First-principles data

Formula & Symmetry & Theory & Result \\
\hline
CsCrVI$_6$ & P312 & r²SCAN+U+rVV10 & NN Cr–I separation 2.76 Å; NN V–I separation 2.84 Å; NN Cs–I separation 3.78 Å \\
Li3Sc2NpSe6 & C2/m & r²SCAN & NN Li–Se separation 2.70 Å; NN Sc–Se separation 2.73 Å; NN Np–Se separation 2.89 Å \\
C$_{14}$H$_9$IN$_4$O$_2$ & P2$_1$ & r²SCAN+rVV10 & NN C–H separation 1.08 Å; NN O–N separation 1.22 Å; shortest N–N bond length 1.29 Å; NN C–N separation 1.35 Å; shortest C–C bond length 1.38 Å; NN C–I separation 2.11 Å \\
HfZrAg2Ge4 & P4mm & r²SCAN & shortest Ag–Ag bond length 2.72 Å; shortest Ge–Ge bond length 2.72 Å; NN Ag–Ge separation 2.75 Å; NN Hf–Ge separation 2.81 Å; NN Zr–Ge separation 2.82 Å \\
Ca3Ni2Sn7 & Cmmm & r²SCAN & NN Ni–Sn separation 2.47 Å; NN Ca–Sn separation 3.24 Å \\
Ca2RhZrO6 & P21/c & r²SCAN & NN Rh–O separation 1.97 Å; NN Zr–O separation 2.06 Å; NN Ca–O separation 2.35 Å \\
UCu₂Tl₂Te₄ & C2/m & r²SCAN+rVV10 & NN Cu–Te separation 2.63 Å; NN U–Te separation 3.05 Å; NN Tl–Te separation 3.40 Å \\
LaRhPt$_4$ & Cmmm & r²SCAN & NN Rh–Pt separation 2.66 Å; NN La–Pt separation 3.11 Å \\
Ni$_2$SnTe & P$\bar{6}$m2 & r²SCAN & shortest Ni–Ni bond length 2.58 Å; NN Ni–Sn separation 2.62 Å; NN Ni–Te separation 2.62 Å \\
BaFe$_2$OS$_2$ & Pmmn & r²SCAN & NN Fe–O separation 1.87 Å; NN Fe–S separation 2.31 Å; NN Ba–O separation 2.66 Å \\
C10H13ClN2O3S & P21 & r²SCAN+rVV10 & NN H–N separation 1.02 Å; NN C–H separation 1.08 Å; NN C–O separation 1.24 Å; shortest C–C bond length 1.39 Å; NN O–S separation 1.44 Å; NN C–Cl separation 1.73 Å \\
Sm$_3$Pt$_7$Sb$_4$ & C2/m & r²SCAN & NN Pt–Sb separation 2.58 Å; shortest Pt–Pt bond length 2.81 Å; NN Sm–Pt separation 2.92 Å \\
TbRu4P12 & Im-3 & r²SCAN & shortest P–P bond length 2.30 Å; NN Ru–P separation 2.35 Å; NN Tb–P separation 3.10 Å \\
Rb$_6$Si$_{10}$O$_{23}$ & P$\bar{6}$2m & r²SCAN & NN Si–O separation 1.56 Å; NN Rb–O separation 2.96 Å \\
Sr$_6$ZnNb$_2$O$_{12}$ & C2/m & r²SCAN & NN Nb–O separation 1.91 Å; NN Zn–O separation 2.05 Å; NN Sr–O separation 2.36 Å \\
LaCo3B & Imma & r²SCAN & NN Co–B separation 2.06 Å; NN La–B separation 2.88 Å \\
C$_{12}$H$_{17}$NO$_4$ & P$\bar{1}$ & r²SCAN+rVV10 & NN H–O separation 0.97 Å; NN C–H separation 1.08 Å; NN O–N separation 1.23 Å; NN C–O separation 1.34 Å; shortest C–C bond length 1.38 Å \\
C$_{11}$H$_6$Fe$_3$N$_2$O$_8$S$_2$ & P$\bar{1}$ & r²SCAN+rVV10 & NN N–H separation 1.01 Å; NN C–H separation 1.08 Å; NN C–O separation 1.14 Å; NN C–N separation 1.33 Å; NN Fe–C separation 1.75 Å; NN Fe–S separation 2.24 Å \\
Ta2Al5Ge5 & Cmcm & r²SCAN & NN Al–Ge separation 2.54 Å; NN Ta–Ge separation 2.69 Å \\
RaGdMn$_2$O$_5$ & P4/mmm & r²SCAN+U & NN Mn–O separation 2.02 Å; NN Gd–O separation 2.45 Å; NN Ra–O separation 2.81 Å \\
BaPrCuTe$_3$ & Cmcm & r²SCAN+rVV10 & NN Cu–Te separation 2.65 Å; NN Pr–Te separation 3.11 Å; NN Ba–Te separation 3.46 Å \\
ZnTiV(PO$_4$)$_3$ & Cc & r²SCAN+U & NN P–O separation 1.49 Å; NN Ti–O separation 1.87 Å; NN V–O separation 1.92 Å; NN Zn–O separation 2.12 Å \\
Y$_6$Ge$_2$BiTe$_3$ & C2/m & r²SCAN+rVV10 & NN Y–Ge separation 2.85 Å; NN Y–Bi separation 3.05 Å; NN Y–Te separation 3.07 Å \\
Ti$_2$CuAg & P4mm & r²SCAN & NN Ti–Cu separation 2.63 Å; NN Cu–Ag separation 2.69 Å; NN Ti–Ag separation 2.77 Å \\